Calculated properties

AgCuHgS₄Si in I4̄, Ag vacancy by DD-RSH-CAM => acceptor ionization energy (-/0) 0.06 eV, (-/0) level's depth below the conduction band minimum 1.84 eV
3C-SiC in F-43m, O on C's site next to a vacancy of Si by r2SCAN => (0/+) level relative to the valence band maximum 0.74 eV, acceptor ionization energy (-/0) 1.80 eV
BaCu₆Ge₂S₈ in Pbcm, S vacancy, 4d site at (0.42, 0.77, 0.25) by DD-RSH-CAM (remark: further charges may be stable) => (2-/0) level relative to the valence band maximum 2.28 eV, (2-/0) level's depth below the conduction band minimum 0.30 eV
pucherite (BiO₄V), antisite vanadium on the Bi sublattice by HSE06 => (2-/-) level relative to the valence band maximum 3.61 eV, (2-/-) level's depth below the conduction band minimum 0.12 eV
hexagonal F₃MgRb in P6₃/mmc, Rb vacancy, Wyckoff position 4f (1/3, 2/3, 0.1) by r2SCAN with HSE06 band edges (remark: further charges may be stable) => acceptor ionization energy (-/0) 2.62 eV, (-/0) level's depth below the conduction band minimum 6.68 eV
natrotantite (Na₂O₁₁Ta₄), substitutional W on the Ta site, 6b (0, 0, 0) by DD-RSH-CAM => (0/+) level relative to the valence band maximum 4.26 eV, donor ionization energy (0/+) 1.94 eV, acceptor ionization energy (-/0) 4.77 eV, (-/0) level's depth below the conduction band minimum 1.43 eV, (2-/-) level relative to the valence band maximum 5.19 eV, (2-/-) level's depth below the conduction band minimum 1.01 eV
β-Ge₃N₄, N self-interstitial by r2SCAN with HSE06 band edges (remark: further charges may be stable) => (+/3+) level relative to the valence band maximum 0.84 eV, (+/3+) level's depth below the conduction band minimum 2.86 eV, (0/+) level relative to the valence band maximum 1.77 eV, donor ionization energy (0/+) 1.93 eV, acceptor ionization energy (-/0) 2.08 eV
AgBiS₂ in R3̄m, substitutional Pb on the Bi site by r2SCAN with HSE06 band edges => acceptor ionization energy (-/0) 0.00 eV, (-/0) level's depth below the conduction band minimum 1.11 eV
Al4SiC4 in P63mc, N on C's site, site 2b at 1/3 2/3 0.98 by r2SCAN with HSE06 band edges (remark: further charges may be stable) => (0/+) level relative to the valence band maximum 1.91 eV, donor ionization energy (0/+) 0.02 eV
Ga₂SbSe₄ in P4/nnc, substitutional Cl on the Se site by r2SCAN+rVV10 with HSE06 band edges => (-/+) level relative to the valence band maximum 1.78 eV, (-/+) level's depth below the conduction band minimum 0.70 eV
HfS₂ in P6₃/mmc, substitutional N on the S site by HSE06 (remark: further charges may be stable) => (-/+) level relative to the valence band maximum 0.13 eV, (-/+) level's depth below the conduction band minimum 1.75 eV
CuZn2AlTe4 in I-42m, Mg on Al's site by r2SCAN+rVV10 with HSE06 band edges => acceptor ionization energy (-/0) 0.05 eV, (-/0) level's depth below the conduction band minimum 2.20 eV
BeSe₄Zn₃ in I4̄2m, substitutional Al on the Zn site, 4d site at (0, 0.5, 0.25) by r2SCAN with HSE06 band edges (remark: further charges may be stable) => (-/+) level relative to the valence band maximum 2.92 eV, (-/+) level's depth below the conduction band minimum 0.06 eV
rhombohedral Bi2Te3 in R-3m, interstitial Bi by HSE06 => (+/3+) level relative to the valence band maximum 0.77 eV, (+/3+) level's depth below the conduction band minimum 0.10 eV
beta-Ga₂O₃, gallium–oxygen divacancy (V_Ga–V_O) by r2SCAN (remark: v_Ga–v_O can rearrange into a lower defect) => acceptor ionization energy (-/0) 1.06 eV
KS2O3 in Cc, S vacancy, site 4a at 0.38 0.14 0.84 by HSE06 (remark: further charges may be stable) => (2-/0) level relative to the valence band maximum 3.83 eV, (2-/0) level's depth below the conduction band minimum 1.29 eV
Al2AsP in P-4m2, Mg on Al's site by r2SCAN with HSE06 band edges (remark: further charges may be stable) => acceptor ionization energy (-/0) 0.50 eV, (-/0) level's depth below the conduction band minimum 1.42 eV
S₂W in P6̄m2, substitutional Pr on the W site, site at 0 0 0, multiplicity 1, Wyckoff letter a by HSE06 (remark: further charges may be stable; 4f levels left out) => acceptor ionization energy (-/0) 0.32 eV, (-/0) level's depth below the conduction band minimum 1.36 eV
ferroelectric orthorhombic O₂Zr, O vacancy, site at 0.13 0.43 0.36, multiplicity 4, Wyckoff letter a by r2SCAN with HSE06 band edges (remark: further charges may be stable) => (+/2+) level relative to the valence band maximum 3.60 eV, (+/2+) level's depth below the conduction band minimum 1.90 eV, (0/+) level relative to the valence band maximum 4.05 eV, donor ionization energy (0/+) 1.44 eV, acceptor ionization energy (-/0) 4.87 eV, (-/0) level's depth below the conduction band minimum 0.63 eV
orthorhombic CaZrO3 in Pnma, Ca on Zr's site by r2SCAN with HSE06 band edges (remark: further charges may be stable) => (-/2+) level relative to the valence band maximum 0.90 eV, (-/2+) level's depth below the conduction band minimum 4.75 eV, (2-/-) level relative to the valence band maximum 1.31 eV, (2-/-) level's depth below the conduction band minimum 4.33 eV
ScGa7N8 in Cm, N on Ga's site, site 4b at 0.34 0.25 0.17 by HSE06 (remark: further charges may be stable) => (+/2+) level relative to the valence band maximum 1.31 eV, (+/2+) level's depth below the conduction band minimum 2.07 eV, (0/+) level relative to the valence band maximum 1.84 eV, donor ionization energy (0/+) 1.54 eV, acceptor ionization energy (-/0) 2.42 eV, (-/0) level's depth below the conduction band minimum 0.97 eV
amorphous AlN, Te on Al's site, mean over sites by r2SCAN (remark: the same calculation in HSE06 failed its lab check in oxides; a learned potential made the glass) => (+/2+) level relative to the valence band maximum -0.15 eV, (0/+) level relative to the valence band maximum 1.73 eV
ZnInPS in R3m, C on P's site by r2SCAN with HSE06 band edges => acceptor ionization energy (-/0) 0.05 eV, (-/0) level's depth below the conduction band minimum 1.64 eV
F₅LiTi in C2/c, substitutional Ta on the Ti site by r2SCAN with HSE06 band edges (remark: further charges may be stable) => (0/+) level relative to the valence band maximum 4.59 eV, donor ionization energy (0/+) 1.79 eV
LiNbO₂ in R3m, H in an interstitial position by r2SCAN with HSE06 band edges => (0/+) level relative to the valence band maximum 1.53 eV, donor ionization energy (0/+) 0.92 eV, acceptor ionization energy (-/0) 2.04 eV, (-/0) level's depth below the conduction band minimum 0.41 eV
α-CaF₂, La-vacancy pair (La_Ca–V_Ca) by r2SCAN (remark: at or just beyond a band edge in HSE06) => (2-/-) level relative to the valence band maximum 8.25 eV
CrVO4-type InO₄P in Cmcm, substitutional Mg on the In site by r2SCAN with HSE06 band edges (remark: further charges may be stable) => acceptor ionization energy (-/0) 1.54 eV, (-/0) level's depth below the conduction band minimum 2.92 eV
Al₂BaTe₄ in P4/nbm, antisite Te on the Al sublattice, 2d site at (0.75, 0.25, 0.5) by HSE06 => (2-/-) level relative to the valence band maximum 2.17 eV, (2-/-) level's depth below the conduction band minimum 0.09 eV, (3-/2-) level relative to the valence band maximum 2.23 eV, (3-/2-) level's depth below the conduction band minimum 0.02 eV
Hf₂S₆Te in C2/m, S vacancy, crystallographic site 4i, (x, y, z) = (0.49, 0, 0.74) by DD-RSH-CAM => (0/2+) level relative to the valence band maximum 0.81 eV, (0/2+) level's depth below the conduction band minimum 1.04 eV, acceptor ionization energy (-/0) 1.54 eV, (-/0) level's depth below the conduction band minimum 0.31 eV, (2-/-) level relative to the valence band maximum 1.60 eV, (2-/-) level's depth below the conduction band minimum 0.24 eV
orthorhombic-I HfO₂, substitutional Ta on the Hf site by HSE06 => (0/+) level relative to the valence band maximum 4.63 eV, donor ionization energy (0/+) 1.34 eV, acceptor ionization energy (-/0) 5.15 eV, (-/0) level's depth below the conduction band minimum 0.82 eV
hexagonal BN, substitutional Ca on the B site by HSE06 => (0/+) level relative to the valence band maximum 1.35 eV, donor ionization energy (0/+) 4.17 eV, acceptor ionization energy (-/0) 2.32 eV, (-/0) level's depth below the conduction band minimum 3.20 eV
α-Al₂O₃ in R3̄c, Mg-vacancy pair (Mg_Al–V_Al) by PBE0 (remark: Mg_Al–v_Al(+1) can rearrange into a lower defect; the host may rearrange around Mg_Al–v_Al(+1); Mg_Al–v_Al(0) can rearrange into a lower defect; Mg_Al–v_Al can rearrange into a lower defect) => (0/+) level relative to the valence band maximum 1.47 eV